TiTa2VCr5 (space group P-3m1) was studied in r2SCAN, where its bulk modulus equals 235 GPa. Within PET-OMat-S (machine-learned potential), B2 TiRu is found to have a bulk modulus of 206 GPa. Ta2Au2C (space group P-3m1) was studied in r2SCAN, where its bulk modulus equals 195 GPa. MgCd2SSe2 (space group Cmc21) was studied in PET-OMat-S (machine-learned potential), where its bulk modulus equals 47 GPa.